First-principles data

Crystal & Space group & Method & Result \\
\hline
LaAuSnS & R-3m & r2SCAN+rVV10 & field gradient Vzz (La) 2.20 ×10²¹ V/m²; field gradient's asymmetry (La) 0.00; quadrupole coupling size (La) 11.0 MHz; highest NQR line (La) 2.35 MHz; field gradient Vzz (Sn) 5.79 ×10²¹ V/m²; field gradient's asymmetry (Sn) 0.00 \\
chromium nickel phosphide (CrNi$_3$P$_4$) & Pm, no. 6 & r2SCAN & field gradient Vzz (Cr) 2.50 ×10²¹ V/m²; field gradient's asymmetry (Cr) 0.98; quadrupole coupling size (Cr) 9.08 MHz; highest NQR line (Cr) 5.22 MHz \\
Sc4C2TeSe & P-6m2 & r2SCAN & field gradient Vzz (C) 0.28 ×10²¹ V/m²; field gradient's asymmetry (C) 0.00; field gradient Vzz (Te) 3.57 ×10²¹ V/m²; field gradient's asymmetry (Te) 0.00; field gradient Vzz (Se) 4.99 ×10²¹ V/m²; field gradient's asymmetry (Se) 0.00 \\
MgCoAl5 & P4/mmm & r2SCAN & field gradient Vzz (Mg) 0.30 ×10²¹ V/m²; field gradient's asymmetry (Mg) 0.00; quadrupole coupling size (Mg) 1.47 MHz; highest NQR line (Mg) 0.440 MHz; field gradient Vzz (Co) 1.78 ×10²¹ V/m²; field gradient's asymmetry (Co) 0.00 \\
KTl2PaI8 & P2/m & r2SCAN+rVV10 & field gradient Vzz (K) -1.45 ×10²¹ V/m²; field gradient's asymmetry (K) 0.59; quadrupole coupling size (K) 2.11 MHz; highest NQR line (K) 1.12 MHz; field gradient Vzz (Tl) 16.8 ×10²¹ V/m²; field gradient's asymmetry (Tl) 0.34 \\
KCuZrTe2S & Cmcm & r2SCAN+rVV10 & field gradient Vzz (Te) 8.21 ×10²¹ V/m²; field gradient's asymmetry (Te) 0.78; field gradient Vzz (S) 3.49 ×10²¹ V/m²; field gradient's asymmetry (S) 0.85; quadrupole coupling size (S) 5.86 MHz; highest NQR line (S) 3.26 MHz \\
Ce$_2$Sc$_2$Si$_2$C & I4/mmm, no. 139 & r2SCAN & field gradient Vzz (C) 0.60 ×10²¹ V/m²; field gradient's asymmetry (C) 0.00 \\
ordered Cs$_{0.375}$Rb$_{0.5}$Na$_{0.125}$Cl & R$\bar{3}$m, no. 166 & r2SCAN+rVV10 & field gradient Vzz (Cs) 4.18 ×10²¹ V/m²; field gradient's asymmetry (Cs) 0.64; quadrupole coupling size (Cs) 0.347 MHz; highest NQR line (Cs) 0.071 MHz; field gradient Vzz (Na) -0.134 ×10²¹ V/m²; field gradient's asymmetry (Na) 0.00 \\
Sc6Mg2CS & Fm-3m & r2SCAN & field gradient Vzz (S) 0.00 ×10²¹ V/m² \\
cobalt chromium sulfide (CoCrS$_2$) & P$\bar{4}$m2, no. 115 & r2SCAN+rVV10 & field gradient Vzz (Co) -2.59 ×10²¹ V/m²; field gradient's asymmetry (Co) 0.00; quadrupole coupling size (Co) 26.3 MHz; highest NQR line (Co) 5.63 MHz; field gradient Vzz (Cr) 3.06 ×10²¹ V/m²; field gradient's asymmetry (Cr) 0.00 \\
V-Pt-Ga compound VPt$_{12}$Ga$_3$ & P4/mmm, no. 123 & r2SCAN & field gradient Vzz (V) -2.56 ×10²¹ V/m²; field gradient's asymmetry (V) 0.00; quadrupole coupling size (V) 3.22 MHz; highest NQR line (V) 0.690 MHz \\
strontium iridium indium antimonide (Sr$_2$Ir$_4$InSb$_3$) & P$\bar{4}$m2, no. 115 & r2SCAN & field gradient Vzz (Sr) 2.61 ×10²¹ V/m²; field gradient's asymmetry (Sr) 0.26; quadrupole coupling size (Sr) 19.3 MHz; highest NQR line (Sr) 3.19 MHz; field gradient Vzz (In) -5.64 ×10²¹ V/m²; field gradient's asymmetry (In) 0.00 \\
Mg-Zn-Al compound Mg$_3$Zn$_4$Al$_2$ & C2/m, no. 12 & r2SCAN & field gradient Vzz (Al) 2.03 ×10²¹ V/m²; field gradient's asymmetry (Al) 0.05; quadrupole coupling size (Al) 7.21 MHz; highest NQR line (Al) 2.16 MHz \\
Sc$_2$Fe$_5$SiB$_2$ & Pbam, no. 55 & r2SCAN & field gradient Vzz (Sc) -2.29 ×10²¹ V/m²; field gradient's asymmetry (Sc) 0.37; quadrupole coupling size (Sc) 12.2 MHz; highest NQR line (Sc) 2.58 MHz; field gradient Vzz (Si) 2.20 ×10²¹ V/m²; field gradient's asymmetry (Si) 0.28 \\
Ti5GaSn2 & I4/mcm & r2SCAN & field gradient Vzz (Ga) 4.79 ×10²¹ V/m²; field gradient's asymmetry (Ga) 0.00; quadrupole coupling size (Ga) 19.8 MHz; highest NQR line (Ga) 9.90 MHz; field gradient Vzz (Sn) 9.48 ×10²¹ V/m²; field gradient's asymmetry (Sn) 0.54 \\
Ca-Pd-Ag-Ga compound Ca$_2$Pd$_4$AgGa$_3$ & P$\bar{4}$m2, no. 115 & r2SCAN & field gradient Vzz (Ca) 1.45 ×10²¹ V/m²; field gradient's asymmetry (Ca) 0.28; quadrupole coupling size (Ca) 1.44 MHz; highest NQR line (Ca) 0.305 MHz; field gradient Vzz (Ag) 0.21 ×10²¹ V/m²; field gradient's asymmetry (Ag) 0.00 \\
thallium strontium tantalum sulfide (TlSrTaS$_4$) & P2$_1$/m, no. 11 & r2SCAN+rVV10 & field gradient Vzz (Ta) -10.2 ×10²¹ V/m²; field gradient's asymmetry (Ta) 0.57; quadrupole coupling size (Ta) 782 MHz; highest NQR line (Ta) 162 MHz \\
Ca2MgZn9 & R-3m & r2SCAN & field gradient Vzz (Ca) 0.25 ×10²¹ V/m²; field gradient's asymmetry (Ca) 0.00; quadrupole coupling size (Ca) 0.247 MHz; highest NQR line (Ca) 0.053 MHz; field gradient Vzz (Mg) 0.17 ×10²¹ V/m²; field gradient's asymmetry (Mg) 0.00 \\
thallium copper nickel chloride (Tl$_2$CuNiCl$_6$) & I4/mmm, no. 139 & r2SCAN+U & field gradient Vzz (Ni) -7.77 ×10²¹ V/m²; field gradient's asymmetry (Ni) 0.00; quadrupole coupling size (Ni) 30.4 MHz; highest NQR line (Ni) 15.2 MHz \\
Gd$_2$O$_2$(CO$_3$) & Cmcm, no. 63 & r2SCAN & field gradient Vzz (Gd) -6.70 ×10²¹ V/m²; field gradient's asymmetry (Gd) 0.45; quadrupole coupling size (Gd) 206 MHz; highest NQR line (Gd) 106 MHz; field gradient Vzz (C) 2.92 ×10²¹ V/m²; field gradient's asymmetry (C) 0.19 \\
Li$_3$Sr$_2$YbBiSb$_2$ & Amm2, no. 38 & r2SCAN+rVV10 & field gradient Vzz (Sr) 5.25 ×10²¹ V/m²; field gradient's asymmetry (Sr) 0.12; quadrupole coupling size (Sr) 38.7 MHz; highest NQR line (Sr) 6.45 MHz; field gradient Vzz (Bi) -4.31 ×10²¹ V/m²; field gradient's asymmetry (Bi) 0.90 \\
calcium iron silicide (CaFe$_3$Si$_2$) & P6$_3$/mmc, no. 194 & r2SCAN & field gradient Vzz (Ca) -1.33 ×10²¹ V/m²; field gradient's asymmetry (Ca) 0.00; quadrupole coupling size (Ca) 1.31 MHz; highest NQR line (Ca) 0.281 MHz; field gradient Vzz (Si) 0.87 ×10²¹ V/m²; field gradient's asymmetry (Si) 0.00 \\
Ir2InGa2 & I4/mmm & r2SCAN & field gradient Vzz (In) 10.4 ×10²¹ V/m²; field gradient's asymmetry (In) 0.00; quadrupole coupling size (In) 194 MHz; highest NQR line (In) 32.3 MHz; field gradient Vzz (Ga) -2.77 ×10²¹ V/m²; field gradient's asymmetry (Ga) 0.00 \\
NaNb$_6$O$_{15}$F & Amm2, no. 38 & r2SCAN & field gradient Vzz (Na) 0.67 ×10²¹ V/m²; field gradient's asymmetry (Na) 0.29; quadrupole coupling size (Na) 1.68 MHz; highest NQR line (Na) 0.850 MHz; field gradient Vzz (F) 9.81 ×10²¹ V/m²; field gradient's asymmetry (F) 0.02 \\
strontium platinum titanium oxide (Sr$_2$PtTiO$_6$) & P2$_1$/c, no. 14 & r2SCAN & field gradient Vzz (Sr) -2.88 ×10²¹ V/m²; field gradient's asymmetry (Sr) 0.45; quadrupole coupling size (Sr) 21.3 MHz; highest NQR line (Sr) 3.49 MHz; field gradient Vzz (Ti) 0.22 ×10²¹ V/m²; field gradient's asymmetry (Ti) 0.48 \\
Ti-Rh-Al compound Ti$_2$RhAl & I4/mmm, no. 139 & r2SCAN & field gradient Vzz (Rh) -1.58 ×10²¹ V/m²; field gradient's asymmetry (Rh) 0.00; field gradient Vzz (Al) 0.02 ×10²¹ V/m² \\
Sc-Mg-Hf compound Sc$_2$MgHf & P4/mmm, no. 123 & r2SCAN & field gradient Vzz (Sc) 0.05 ×10²¹ V/m²; field gradient's asymmetry (Sc) 0.00; quadrupole coupling size (Sc) 0.280 MHz; highest NQR line (Sc) 0.060 MHz; field gradient Vzz (Mg) -0.32 ×10²¹ V/m²; field gradient's asymmetry (Mg) 0.00 \\
Y-Au-In compound Y$_3$Au$_2$In$_3$ & P$\bar{6}$2m, no. 189 & r2SCAN & field gradient Vzz (Y) -5.08 ×10²¹ V/m²; field gradient's asymmetry (Y) 0.96; field gradient Vzz (In) -9.00 ×10²¹ V/m²; field gradient's asymmetry (In) 0.06; quadrupole coupling size (In) 168 MHz; highest NQR line (In) 28.0 MHz \\
Y-Rh-In compound Y$_6$Rh$_5$In & Immm, no. 71 & r2SCAN & field gradient Vzz (In) -2.12 ×10²¹ V/m²; field gradient's asymmetry (In) 0.11; quadrupole coupling size (In) 39.5 MHz; highest NQR line (In) 6.58 MHz \\
ZrTi2NiPd3As4 & Pm & r2SCAN & field gradient Vzz (Zr) -2.33 ×10²¹ V/m²; field gradient's asymmetry (Zr) 0.23; quadrupole coupling size (Zr) 9.90 MHz; highest NQR line (Zr) 2.94 MHz; field gradient Vzz (Ni) 3.69 ×10²¹ V/m²; field gradient's asymmetry (Ni) 0.12 \\
calcium zinc phosphide (CaZn$_2$P$_2$) & P$\bar{3}$m1, no. 164 & r2SCAN & field gradient Vzz (Ca) -0.073 ×10²¹ V/m²; field gradient's asymmetry (Ca) 0.00; quadrupole coupling size (Ca) 0.073 MHz; highest NQR line (Ca) 0.016 MHz; field gradient Vzz (Zn) 1.62 ×10²¹ V/m²; field gradient's asymmetry (Zn) 0.00 \\
Mn-Cu-Ga compound MnCu$_6$Ga & P$\bar{6}$m2, no. 187 & r2SCAN & field gradient Vzz (Mn) -0.67 ×10²¹ V/m²; field gradient's asymmetry (Mn) 0.91; quadrupole coupling size (Mn) 5.33 MHz; highest NQR line (Mn) 1.43 MHz; field gradient Vzz (Ga) -0.29 ×10²¹ V/m²; field gradient's asymmetry (Ga) 0.18 \\